compound	space group	case	functional	remark	result
K3VO3S	P21/m	O vacancy, site 4f at 0.05 0.52 0.24	DD-RSH-CAM	-	transition level above valence band (+1/0) 3.33 eV; transition level below conduction band (+1/0) 3.09 eV
α-quartz SiO2	P3221, trigonal	Sb on the Si site (SbSi)	r2SCAN with HSE06 band edges	-	zero phonon line (hole capture at charge -1) 4.24 eV; relaxation energy (hole capture at charge -1) 1.48 eV; mean phonon energy (hole capture at charge -1) 65 meV; classical barrier to nonradiative capture (hole capture at charge -1) 1.29 eV; emission peak if radiative (hole capture at charge -1) 2.76 eV; emission width at 300 K (hole capture at charge -1) 0.79 eV
LiFeF6	P312, trigonal	-	PBEsol+U	-	magnetic moment 0.4 μB/atom
TiWAl10	P312	+1.5% biaxial strain in the (0001) plane	SCAN+rVV10	doubtful	largest spin moment on one atom 0.727 μB